Computed values

Cu2HgGeS3Te (No. 8) by HSE06 → volume 22.2 Å³ per atom